Computed values

PBEsol+DMFT gives TiTaCo3Cu (R3m) an electronic specific heat coefficient of 22.788 mJ/(mol K²).

r²SCAN predicts that MoCrAs2 (Imm2) has an E_hull of 146 meV per atom, an E_coh of 3.93 eV atom⁻¹, a total DOS at the Fermi energy of 0.33 per eV per atom, a band-structure Sommerfeld coefficient γ_band of 3.16 mJ/(mol K²) and a crystallographic density Dx of 7.81 g cm⁻³.